DFT results

Task: estimate the r²SCAN+rVV10 result for YLaCa2Se4 (P2/m).
Answer: density of states at the Fermi level 0.40 per eV per atom

Task: estimate the r2SCAN result for Pd2RhSn (P4/mmm).
Answer: density of states at the Fermi level 1.04 per eV per atom

Task: estimate the r2SCAN result for Al3Ni5 (Cmmm).
Answer: density of states at the Fermi level 0.47 per eV per atom

Q: What does r2SCAN give for Sc2NH2 (P-3m1)?
A: The density of states at the Fermi level is 0.30 per eV per atom.

Task: estimate the r2SCAN result for Cu3Pd4As (I4/mmm).
Answer: density of states at the Fermi level 0.35 per eV per atom

Task: estimate the r2SCAN result for W2Sc (Fd-3m).
Answer: density of states at the Fermi level 1.03 per eV per atom

Q: What does r2SCAN give for CuPdCa2 (Fm-3m)?
A: The density of states at the Fermi level is 0.52 per eV per atom.

Task: estimate the r2SCAN result for Rh4GaAs (Pmc21).
Answer: density of states at the Fermi level 0.80 per eV per atom

Task: estimate the r2SCAN result for LaCaN4 (C2).
Answer: density of states at the Fermi level 0.47 per eV per atom

Task: estimate the r2SCAN result for CrNi2Pt (I-4m2).
Answer: density of states at the Fermi level 0.96 per eV per atom

Q: What does r2SCAN give for Sr3Au3Sn2 (Cmcm)?
A: The density of states at the Fermi level is 0.54 per eV per atom.

Task: estimate the r2SCAN result for Ga7Au3La (R-3c).
Answer: density of states at the Fermi level 0.20 per eV per atom

Task: estimate the r2SCAN result for Cu2Ni9Fe (P4/mmm).
Answer: density of states at the Fermi level 0.70 per eV per atom

Q: What does r2SCAN give for InAgLa (P-62m)?
A: The density of states at the Fermi level is 0.57 per eV per atom.

Task: estimate the r²SCAN+rVV10 result for Cu5SeS2 (I4/mmm).
Answer: density of states at the Fermi level 0.48 per eV per atom

Q: What does r2SCAN give for Sn3Pt4RhLa2 (P-4m2)?
A: The density of states at the Fermi level is 0.55 per eV per atom.

Task: estimate the r2SCAN result for Cd3FeY10 (P63/mmc).
Answer: density of states at the Fermi level 0.79 per eV per atom

Task: estimate the r2SCAN result for Zn9Pd4Sc11 (Cmmm).
Answer: density of states at the Fermi level 0.64 per eV per atom

Q: What does r2SCAN give for Cu4MgSc5 (P4/mmm)?
A: The density of states at the Fermi level is 0.65 per eV per atom.

Task: estimate the r2SCAN result for NbVSi4 (P2).
Answer: density of states at the Fermi level 0.44 per eV per atom

Q: What does r2SCAN give for Ga8Pd4La (I4/mmm)?
A: The density of states at the Fermi level is 0.31 per eV per atom.

Q: What does r2SCAN give for W3V4Nb (Pmmm)?
A: The density of states at the Fermi level is 1.09 per eV per atom.

Q: What does r2SCAN give for Cu3Te2S (Cmcm)?
A: The density of states at the Fermi level is 0.32 per eV per atom.

Q: What does r2SCAN give for SnCo6Sc12 (Im-3)?
A: The density of states at the Fermi level is 0.41 per eV per atom.